First-principles data

[HSE06] cubic CrIr7 [Fm-3m]: conventional cell volume (Z = 4) = 445.1 Å³
[revPBE] Sc2Ru3Cu3C2 [P-4m2]: conventional cell volume = 133.5 Å³, number of atoms in the cell = 10
[PBEsol] rhombohedral TiTaRuNi3 [R3m]: conventional cell volume (hexagonal axes, 18 atoms) = 233.3 Å³
[PBEsol] monoclinic ordered Sn0.5Ge0.5S2 [P2_1]: conventional cell volume (12 atoms) = 309.9 Å³, volume per atom = 25.82 Å³
[r²SCAN+rVV10] tetragonal ScCoC2 [P4/nmm]: conventional cell volume = 79.43 Å³, number of formula units Z = 2
[r2SCAN] K3Ca2Cu2 [P-6m2]: conventional cell volume = 304.9 Å³, number of atoms in the cell = 7
[BEEF-vdW] NbWTiC3 [P3m1]: conventional cell volume = 80.87 Å³, number of formula units Z = 1
[MACE-MPA-0 (machine-learned potential)] Sr2RuZrO6 [P4/mmm]: conventional cell volume = 137.8 Å³, number of formula units Z = 1
[HSEsol] monoclinic Cd8Si8CSb15 [C2]: conventional cell volume = 1780 Å³, number of atoms in the cell = 64, volume per atom = 27.81 Å³
[r2SCAN] Hf3Cd2N2 [R-3m]: conventional cell volume (hexagonal axes, Z = 3) = 332.2 Å³
[MACE-MPA-0 (machine-learned potential)] α-LiGaO2: conventional cell volume (hexagonal axes, 12 atoms) = 109.0 Å³, volume per atom = 9.087 Å³
[r2SCAN] monoclinic SrPt4As6 [C2/c]: conventional cell volume (44 atoms) = 870.8 Å³